Compound	Symmetry	Case	Method	Result
NpIn2NaBr6	No. 146	237Np nuclear gamma resonance (NGR) spectrum	r²SCAN	Np Mössbauer shift δ (w.r.t. NpAl2) 29 mm/s
Pt4AuZn10	R-3m	-	r²SCAN	avg. Bader charge (Pt) -1.10 e; avg. Bader charge (Au) -0.92 e; avg. Bader charge (Zn) 0.53 e
ScHBrCl	No. 186	-	r2SCAN+rVV10 shifted to the HSE06 gap	long-wavelength limit of the optical refractive index n∞ 2.19; electronic dielectric constant 4.78; refractive index n (λ = 589 nm) 2.28; birefringence in the long-wavelength limit 0.139; Δn(589 nm) 0.178; Abbe no. 18
Ga2RhHf2	No. 127	-	r²SCAN	hafnium 5d density of states at the Fermi energy per eV per hafnium atom 0.62; rhodium 4d density of states at the Fermi energy per eV per rhodium atom 0.41; gallium 4s density of states at the Fermi energy per eV per gallium atom 0.015; gallium 4p density of states at the Fermi energy per eV per gallium atom 0.14
AuCa3Sr	No. 221	-	r²SCAN	450 nm reflectance 49 %; 550 nm reflectance 63 %; 633 nm reflectance 66 %; 650 nm reflectance 66 %
TiYAs	No. 129	-	r²SCAN	wavelength of the dip in R(λ) 430 nm; reflectivity at the dip 36 %
CeTlCs2F6	No. 225	-	r2SCAN+U	separation of the two highest valence bands in the VBM spin channel 2.66 eV; magnitude of the VBM offset between spin channels 2.63 eV
Bi2RuTi4	No. 140	-	r²SCAN	NN Ru–Ru separation 2.59 Å; nearest-neighbour Ti–Ru distance 2.61 Å; nearest-neighbour Ti–Bi distance 2.90 Å
YBa5O6	No. 12	-	r²SCAN	mean atomic volume 19.6 Å^3/atom
ordered Mg0.25Cd0.25Zn0.5Te	No. 121	hole-type charge carriers	r2SCAN + SOC	Seebeck coefficient S at T = 900 K and doping concentration 1e+18 cm⁻³ 642 μV K⁻¹; Seebeck coefficient S at T = 900 K and doping concentration 1e+19 cm⁻³ 444 μV K⁻¹; Seebeck coefficient S at T = 900 K and doping concentration 1e+20 cm⁻³ 253 μV K⁻¹; Seebeck coefficient S at T = 900 K and doping concentration 1e+21 cm⁻³ 102 μV K⁻¹
ordered Mg0.75Zn0.25O	No. 123	-	r²SCAN	specific heat capacity at 300 K 0.776 J g⁻¹ K⁻¹
Hf3Si2	No. 127	Co on the Si site, on 1 of 12 sublattice sites	GGA-PBEsol	substitution energy E_sub 1.88 eV